{"compound": "Sr-Mg-Pd-Zn compound SrMgPdZn", "space_group": "R3m, #160", "method": "r2SCAN", "electrons per atom (filled shells, Pd 4d)": 9.7, "band centre from the Fermi level (filled shells, Pd 4d) [eV]": -3.10, "electrons per atom (filled shells, Zn 3d)": 10, "band centre from the Fermi level (filled shells, Zn 3d) [eV]": -7.51}
{"compound": "Ti-Cu-In compound TiCu5In2", "space_group": "P4/mmm, #123", "method": "r2SCAN", "electrons per atom (filled shells, In 5p)": 3.0, "band centre from the Fermi level (filled shells, In 5p) [eV]": -3.45}
{"compound": "Mg-Pd-Pt compound MgPd8Pt2", "space_group": "C2/m, #12", "method": "r2SCAN", "electrons per atom (filled shells, Pd 4d)": 9.3, "band centre from the Fermi level (filled shells, Pd 4d) [eV]": -2.59, "electrons per atom (filled shells, Pt 5d)": 9.0, "band centre from the Fermi level (filled shells, Pt 5d) [eV]": -2.99}
{"compound": "Ag-Au-In-Sn compound Ag7Au2In2Sn", "space_group": "Imm2, #44", "method": "r2SCAN", "electrons per atom (filled shells, In 5p)": 2.5, "band centre from the Fermi level (filled shells, In 5p) [eV]": -3.43, "electrons per atom (filled shells, Sn 5s)": 1.6, "band centre from the Fermi level (filled shells, Sn 5s) [eV]": -7.67, "electrons per atom (filled shells, Sn 5p)": 3.3, "band centre from the Fermi level (filled shells, Sn 5p) [eV]": -3.25}
{"compound": "C10H22Cl6Ga2Se2", "space_group": "P-1, #2", "method": "r²SCAN+rVV10", "electrons per atom (filled shells, Se 4p)": 3.8, "electrons per atom (filled shells, Cl 3p)": 5.4, "band centre from the valence band top (filled shells, Cl 3p) [eV]": -1.34}
{"compound": "CuNi3Pd2Te8 (copper nickel palladium telluride)", "space_group": "R3m, #160", "method": "r2SCAN", "electrons per atom (filled shells, Te 5s)": 1.9, "band centre from the Fermi level (filled shells, Te 5s) [eV]": -11.92, "electrons per atom (filled shells, Te 5p)": 4.3, "band centre from the Fermi level (filled shells, Te 5p) [eV]": -3.65}
{"compound": "BaPtSn2Ge", "space_group": "I4mm", "method": "r2SCAN", "electrons per atom (filled shells, Sn 5p)": 2.7, "band centre from the Fermi level (filled shells, Sn 5p) [eV]": -3.25, "electrons per atom (filled shells, Ge 4s)": 1.6, "band centre from the Fermi level (filled shells, Ge 4s) [eV]": -8.42, "electrons per atom (filled shells, Ge 4p)": 3.0, "band centre from the Fermi level (filled shells, Ge 4p) [eV]": -2.98}
{"compound": "Mg4In5Ga", "space_group": "P4/mmm", "method": "r2SCAN", "electrons per atom (filled shells, In 5s)": 1.4, "band centre from the Fermi level (filled shells, In 5s) [eV]": -5.32, "electrons per atom (filled shells, In 5p)": 2.6, "band centre from the Fermi level (filled shells, In 5p) [eV]": -3.18, "electrons per atom (filled shells, Ga 4s)": 1.4, "band centre from the Fermi level (filled shells, Ga 4s) [eV]": -4.96}